Computed values

Q: What does r²SCAN give for tetragonal Ag1 C1 La2 Ni1 (P4/mmm)?
A: The energy above hull (E_hull) is 22 meV atom⁻¹, the cohesive energy (E_coh) is 4.88 eV/atom, the density of states at the Fermi energy is 0.82 per eV per atom, the Sommerfeld constant without mass enhancement is 9.70 mJ/(mol K²) and the theoretical density is 7.09 g cm⁻³.

Q: What does r²SCAN give for cubic Ba3 Mg1 Sr1 (Pm-3m)?
A: The energy above hull (E_hull) is 85 meV atom⁻¹, the cohesive energy (E_coh) is 1.89 eV/atom, the density of states at the Fermi energy is 0.94 per eV per atom, the Sommerfeld constant without mass enhancement is 11.10 mJ/(mol K²) and the theoretical density is 3.24 g cm⁻³.

Task: estimate the r²SCAN result for tetragonal Ga1 Ni1 Zn1 (P42/mmc).
Answer: energy above hull (E_hull) 42 meV atom⁻¹, cohesive energy (E_coh) 3.28 eV/atom, density of states at the Fermi energy 0.37 per eV per atom, Sommerfeld constant without mass enhancement 2.64 mJ/(mol K²) and theoretical density 7.28 g cm⁻³

Task: estimate the r²SCAN result for cubic Nb6 Rh1 Sb1 (Pm-3).
Answer: energy above hull (E_hull) 93 meV atom⁻¹, cohesive energy (E_coh) 6.07 eV/atom, density of states at the Fermi energy 1.30 per eV per atom, Sommerfeld constant without mass enhancement 24.48 mJ/(mol K²), theoretical density 9.15 g cm⁻³ and formation enthalpy with spin-orbit coupling -0.248 eV/atom

Task: estimate the r²SCAN+rVV10 result for hexagonal Ir1 Sb2 Sr6 (P-62m).
Answer: energy above hull (E_hull) 65 meV atom⁻¹, cohesive energy (E_coh) 3.50 eV/atom, density of states at the Fermi energy 0.38 per eV per atom, Sommerfeld constant without mass enhancement 8.01 mJ/(mol K²) and theoretical density 5.19 g cm⁻³

Q: What does r²SCAN give for orthorhombic Ge4 Pd1 (Ccce)?
A: The energy above hull (E_hull) is 242 meV atom⁻¹, the cohesive energy (E_coh) is 3.85 eV/atom, the density of states at the Fermi energy is 0.28 per eV per atom, the Sommerfeld constant without mass enhancement is 3.30 mJ/(mol K²) and the theoretical density is 7.38 g cm⁻³.

Task: estimate the r²SCAN result for orthorhombic N1 Ni1 Sr1 (Pnma).
Answer: energy above hull (E_hull) 0.0 meV atom⁻¹, cohesive energy (E_coh) 4.40 eV/atom, density of states at the Fermi energy 0.07 per eV per atom, Sommerfeld constant without mass enhancement 0.45 mJ/(mol K²) and theoretical density 5.11 g cm⁻³

Q: What does r²SCAN give for tetragonal Ba1 O8 Ta5 (P4/m)?
A: The energy above hull (E_hull) is 5 meV atom⁻¹, the cohesive energy (E_coh) is 7.36 eV/atom, the density of states at the Fermi energy is 0.13 per eV per atom, the Sommerfeld constant without mass enhancement is 4.2 mJ/(mol K²), the theoretical density is 10.82 g cm⁻³ and the formation enthalpy with spin-orbit coupling is -2.742 eV/atom.

Q: What does r²SCAN+rVV10 give for rhombohedral Cu3 Pt3 Te8 (R-3m)?
A: The energy above hull (E_hull) is 66 meV atom⁻¹, the cohesive energy (E_coh) is 3.86 eV/atom, the density of states at the Fermi energy is 0.53 per eV per atom, the Sommerfeld constant without mass enhancement is 17.4 mJ/(mol K²), the theoretical density is 8.73 g cm⁻³ and the formation enthalpy with spin-orbit coupling is -0.219 eV/atom.

Q: What does r²SCAN give for hexagonal B1 Hf5 In3 (P63/mcm)?
A: The energy above hull (E_hull) is 0.0 meV atom⁻¹, the cohesive energy (E_coh) is 5.42 eV/atom, the density of states at the Fermi energy is 0.48 per eV per atom, the Sommerfeld constant without mass enhancement is 10.26 mJ/(mol K²), the theoretical density is 11.53 g cm⁻³ and the formation enthalpy with spin-orbit coupling is -0.400 eV/atom.

Q: What does r²SCAN give for monoclinic As6 Mg1 Sc5 (C2/m)?
A: The energy above hull (E_hull) is 57 meV atom⁻¹, the cohesive energy (E_coh) is 4.64 eV/atom, the density of states at the Fermi energy is 0.20 per eV per atom, the Sommerfeld constant without mass enhancement is 5.8 mJ/(mol K²) and the theoretical density is 4.68 g cm⁻³.

Q: What does r²SCAN give for tetragonal In4 Pt1 Zn1 (P4/mmm)?
A: The energy above hull (E_hull) is 0.0 meV atom⁻¹, the cohesive energy (E_coh) is 3.11 eV/atom, the density of states at the Fermi energy is 0.34 per eV per atom, the Sommerfeld constant without mass enhancement is 4.80 mJ/(mol K²), the theoretical density is 8.92 g cm⁻³ and the formation enthalpy with spin-orbit coupling is -0.313 eV/atom.

Q: What does r²SCAN give for V2WRh9 (P4/mmm)?
A: The energy above hull (E_hull) is 20 meV atom⁻¹, the cohesive energy (E_coh) is 5.88 eV/atom, the density of states at the Fermi energy is 0.53 per eV per atom, the Sommerfeld constant without mass enhancement is 15.1 mJ/(mol K²), the theoretical density is 12.27 g cm⁻³ and the formation enthalpy with spin-orbit coupling is -0.355 eV/atom.

Task: estimate the r²SCAN result for monoclinic Ga2 In4 Mg3 (C2/c).
Answer: energy above hull (E_hull) 75 meV atom⁻¹, cohesive energy (E_coh) 2.32 eV/atom, density of states at the Fermi energy 0.38 per eV per atom, Sommerfeld constant without mass enhancement 8.10 mJ/(mol K²) and theoretical density 5.51 g cm⁻³

Q: What does r²SCAN give for La2MgAg4Ga3 (P-4m2)?
A: The energy above hull (E_hull) is 93 meV atom⁻¹, the cohesive energy (E_coh) is 3.34 eV/atom, the density of states at the Fermi energy is 0.69 per eV per atom, the Sommerfeld constant without mass enhancement is 16.2 mJ/(mol K²) and the theoretical density is 7.20 g cm⁻³.

Q: What does r²SCAN give for hexagonal Rh1 Sn1 Y1 (P-62m)?
A: The energy above hull (E_hull) is 0.0 meV atom⁻¹, the cohesive energy (E_coh) is 5.23 eV/atom, the density of states at the Fermi energy is 0.59 per eV per atom, the Sommerfeld constant without mass enhancement is 4.17 mJ/(mol K²), the theoretical density is 8.21 g cm⁻³ and the formation enthalpy with spin-orbit coupling is -0.950 eV/atom.

Q: What does r²SCAN give for cubic Co1 Sc1 Zn1 Zr1 (F-43m)?
A: The energy above hull (E_hull) is 55 meV atom⁻¹, the cohesive energy (E_coh) is 4.29 eV/atom, the density of states at the Fermi energy is 0.59 per eV per atom, the Sommerfeld constant without mass enhancement is 5.52 mJ/(mol K²) and the theoretical density is 6.24 g cm⁻³.

Task: estimate the r²SCAN result for orthorhombic Co1 Pd2 Sc5 (Pbam).
Answer: energy above hull (E_hull) 51 meV atom⁻¹, cohesive energy (E_coh) 4.65 eV/atom, density of states at the Fermi energy 0.58 per eV per atom, Sommerfeld constant without mass enhancement 10.96 mJ/(mol K²) and theoretical density 5.48 g cm⁻³

Task: estimate the r²SCAN result for tetragonal Fe4 V15 W1 (P4/mmm).
Answer: energy above hull (E_hull) 25 meV atom⁻¹, cohesive energy (E_coh) 4.89 eV/atom, density of states at the Fermi energy 0.91 per eV per atom, Sommerfeld constant without mass enhancement 43.0 mJ/(mol K²), theoretical density 7.52 g cm⁻³ and formation enthalpy with spin-orbit coupling -0.052 eV/atom

Task: estimate the r²SCAN result for tetragonal Hf1 Ir3 Y2 (P4/mmm).
Answer: energy above hull (E_hull) 1 meV atom⁻¹, cohesive energy (E_coh) 6.92 eV/atom, density of states at the Fermi energy 0.41 per eV per atom, Sommerfeld constant without mass enhancement 5.82 mJ/(mol K²), theoretical density 13.51 g cm⁻³ and formation enthalpy with spin-orbit coupling -0.910 eV/atom

Q: What does r²SCAN give for ScTaFeCo (P4mm)?
A: The energy above hull (E_hull) is 68 meV atom⁻¹, the cohesive energy (E_coh) is 5.50 eV/atom, the density of states at the Fermi energy is 0.52 per eV per atom, the Sommerfeld constant without mass enhancement is 4.92 mJ/(mol K²), the theoretical density is 9.38 g cm⁻³ and the formation enthalpy with spin-orbit coupling is -0.161 eV/atom.

Task: estimate the r²SCAN result for orthorhombic Ba6 Cu9 O20 Y3 (Pmmm).
Answer: energy above hull (E_hull) 5 meV atom⁻¹, cohesive energy (E_coh) 5.15 eV/atom, density of states at the Fermi energy 0.27 per eV per atom, Sommerfeld constant without mass enhancement 24.3 mJ/(mol K²) and theoretical density 6.33 g cm⁻³

Task: estimate the r²SCAN result for cubic Bi1 Pd1 S1 (P213).
Answer: energy above hull (E_hull) 0.0 meV atom⁻¹, cohesive energy (E_coh) 3.51 eV/atom, density of states at the Fermi energy 0.34 per eV per atom, Sommerfeld constant without mass enhancement 2.40 mJ/(mol K²), theoretical density 9.03 g cm⁻³ and formation enthalpy with spin-orbit coupling -0.349 eV/atom

Task: estimate the r²SCAN result for Ta2NiB3 (Fmmm).
Answer: energy above hull (E_hull) 71 meV atom⁻¹, cohesive energy (E_coh) 7.20 eV/atom, density of states at the Fermi energy 0.15 per eV per atom, Sommerfeld constant without mass enhancement 2.16 mJ/(mol K²), theoretical density 12.28 g cm⁻³ and formation enthalpy with spin-orbit coupling -0.670 eV/atom

Q: What does r²SCAN give for PdGa2Al (Cmcm)?
A: The energy above hull (E_hull) is 106 meV atom⁻¹, the cohesive energy (E_coh) is 3.70 eV/atom, the density of states at the Fermi energy is 0.22 per eV per atom, the Sommerfeld constant without mass enhancement is 2.12 mJ/(mol K²) and the theoretical density is 6.95 g cm⁻³.

Q: What does r²SCAN give for tetragonal Ba1 Ga2 Zn2 (P4/nmm)?
A: The energy above hull (E_hull) is 37 meV atom⁻¹, the cohesive energy (E_coh) is 2.51 eV/atom, the density of states at the Fermi energy is 0.40 per eV per atom, the Sommerfeld constant without mass enhancement is 4.75 mJ/(mol K²) and the theoretical density is 6.17 g cm⁻³.

Q: What does r²SCAN give for monoclinic Au1 Ba2 Si2 (C2/m)?
A: The energy above hull (E_hull) is 68 meV atom⁻¹, the cohesive energy (E_coh) is 3.96 eV/atom, the density of states at the Fermi energy is 0.47 per eV per atom, the Sommerfeld constant without mass enhancement is 5.50 mJ/(mol K²), the theoretical density is 6.07 g cm⁻³ and the formation enthalpy with spin-orbit coupling is -0.602 eV/atom.

Q: What does r²SCAN give for La4Co2Ni5 (P2/m)?
A: The energy above hull (E_hull) is 110 meV atom⁻¹, the cohesive energy (E_coh) is 4.51 eV/atom, the density of states at the Fermi energy is 0.54 per eV per atom, the Sommerfeld constant without mass enhancement is 14.1 mJ/(mol K²) and the theoretical density is 7.62 g cm⁻³.

Task: estimate the r²SCAN result for La2PdGe3 (Imm2).
Answer: energy above hull (E_hull) 28 meV atom⁻¹, cohesive energy (E_coh) 4.88 eV/atom, density of states at the Fermi energy 0.38 per eV per atom, Sommerfeld constant without mass enhancement 5.34 mJ/(mol K²) and theoretical density 7.18 g cm⁻³

Q: What does r²SCAN give for Zr9Co2P4 (P4/mbm)?
A: The energy above hull (E_hull) is 3 meV atom⁻¹, the cohesive energy (E_coh) is 5.97 eV/atom, the density of states at the Fermi energy is 0.58 per eV per atom, the Sommerfeld constant without mass enhancement is 20.6 mJ/(mol K²) and the theoretical density is 6.57 g cm⁻³.

Q: What does r²SCAN give for monoclinic Ca2 Ir1 La1 O6 (P21/c)?
A: The energy above hull (E_hull) is 91 meV atom⁻¹, the cohesive energy (E_coh) is 5.73 eV/atom, the density of states at the Fermi energy is 0.06 per eV per atom, the Sommerfeld constant without mass enhancement is 1.5 mJ/(mol K²), the theoretical density is 6.15 g cm⁻³ and the formation enthalpy with spin-orbit coupling is -2.520 eV/atom.

Q: What does r²SCAN give for cubic Mn1 Ni4 Y1 (F-43m)?
A: The energy above hull (E_hull) is 15 meV atom⁻¹, the cohesive energy (E_coh) is 4.64 eV/atom, the density of states at the Fermi energy is 0.82 per eV per atom, the Sommerfeld constant without mass enhancement is 11.58 mJ/(mol K²) and the theoretical density is 7.70 g cm⁻³.